Computed values

Within r2SCAN+rVV10, Rb2NiFeSe4 (Fddd) is found to have a volume of 28.3 Å³/atom.
Within r2SCAN+U, Fe₃Ti(PO₄)₆ (R3, #146) is found to have a volume of 13.8 Å³/atom.
The V_{Sn}–Nb_{Sn} complex in rutile tin dioxide was studied in r²SCAN (remark: Nb_Sn–v_Sn(+1) can rearrange into a lower defect; the host may rearrange around Nb_Sn–v_Sn(+1); the host may rearrange around Nb_Sn–v_Sn(0); Nb_Sn–v_Sn can rearrange into a lower defect), where its transition level above valence band (+1/0) equals 0.33 eV.
Within r²SCAN, Sr₃GeO₅ (P4/ncc, #130) is found to have a formation energy of -2.79 eV/atom.